Q: What does an optimally tuned hybrid (PBE-based) give for Ruddlesden-Popper ZrSr2O4?
A: The tuned share of exact exchange at short range is 25.4 % and the spread of the Wannier function that it's tuned on is 1.49 Å².